First-principles data

According to r²SCAN+rVV10, rhombohedral TlCeBr<sub>6</sub> (thallium cerium bromide) in R-3 has a magnetic moment per atom of 0.1 μB/atom.

According to HSE, trigonal intermetallic Fe<sub>2</sub>Co in P-3m1 has a magnetic moment per atom of 2.5 μB/atom.

At the SCAN level, cubic LaFeF<sub>6</sub> (lanthanum iron fluoride) in Fm-3m (-0.8% biaxial strain in the (110) plane) shows a magnetic moment per atom of 0.6 μB/atom.

At the r²SCAN level, Ta2Pd in Fmmm shows a magnetic moment per atom of 0.0 μB/atom.

At the r²SCAN level, orthorhombic intermetallic TiCuZnIn in Pmmm shows a magnetic moment per atom of 0.0 μB/atom.

At the r²SCAN level, orthorhombic intermetallic Li<sub>3</sub>Co<sub>4</sub>Ni<sub>3</sub>Ga<sub>8</sub> in Cmmm (remark: the magnetic order is undecided) shows a magnetic moment per atom of 0.0 μB/atom.

At the HSE level, cubic intermetallic LaMn<sub>2</sub> in Fd-3m (on the lattice of LaAl2) shows a magnetic moment per atom of 2.5 μB/atom.

According to r²SCAN, trigonal CaMn<sub>2</sub>Nb<sub>3</sub>O<sub>9</sub> (calcium manganese niobium oxide) in P3c1 has a magnetic moment per atom of 0.5 μB/atom.

At the r²SCAN+U level, triclinic Fe<sub>7</sub>H<sub>4</sub>P<sub>6</sub>O<sub>24</sub> in P-1 shows a magnetic moment per atom of 0.1 μB/atom.

According to HSE, rhombohedral ordered Ga<sub>0.5</sub>Al<sub>0.5</sub>BO<sub>3</sub> in R-3 has a magnetic moment per atom of 0.0 μB/atom.

According to r²SCAN, rhombohedral NiHf<sub>3</sub>S<sub>6</sub> (nickel hafnium sulfide) in R-3 has a magnetic moment per atom of 0.0 μB/atom.

According to HSE, monoclinic ordered ScMnSi<sub>0.75</sub>Ge<sub>0.25</sub> in Pm has a magnetic moment per atom of 1.3 μB/atom.

At the r²SCAN level, Ti5C2S in C2/m shows a magnetic moment per atom of 0.0 μB/atom.

According to r²SCAN, Mo4Cr3WMn4Ga4 in P-43m (remark: doubtful) has a magnetic moment per atom of 1.2 μB/atom.

According to r²SCAN, tetragonal CdGa<sub>2</sub>SnAs<sub>4</sub> (cadmium gallium tin arsenide) in I-4 has a magnetic moment per atom of 0.0 μB/atom.

At the r²SCAN+U level, cubic FeCaSrBaO<sub>6</sub> in F-43m shows a magnetic moment per atom of 0.4 μB/atom.